DFT results

## Cu₂SiO₃ in Cmc2₁, No. 36, +1.6% biaxial strain in (100), no Poisson relaxation
rVV10 results
lowest zone-center optical phonon frequency (negative if imaginary): 60.76 cm-1